Simulation summary

Formula  Symmetry  Functional  Modulus of rigidity [GPa]  E-modulus [GPa]
tetragonal BaPd2P  P4/nmm  r²SCAN  31  81
orthorhombic CeSmAl2O6  Pmc21  GGA-PBE  108  269
rhombohedral RhCu4Zn2  R-3m  r²SCAN  48  132
tetragonal YZrBi  I4/mmm  r²SCAN  39.6  101
ZnGa2Se4  P-42m  r2SCAN+rVV10  30  76
orthorhombic Gd2LuSi2H4  Cmmm  r²SCAN  64.1  154